DFT results

formula & method & trap energy ET − EV [eV] & open-circuit photovoltage [V] \\
\hline
700-nm-thick Sr-containing Ga21In15N36 with a background doping of 1 × 10¹⁷ cm⁻³ & VASP (PBE+U) & 0.7318 & 1.37 \\